First-principles data

Crystal  Symmetry  Theory  Remark  Magnetic moment per formula unit [μB]
LiBi4Br5  No. 8  HSEsol  -  0.00
CuHg2AlTe4  Pmn21  r2SCAN+rVV10  -  0.00
Ag7(SeO4)4  No. 6  r2SCAN  the magnetic order is undecided  0.99
ZrVCl6  No. 163  r2SCAN+U+rVV10  the magnetic order is undecided  0.00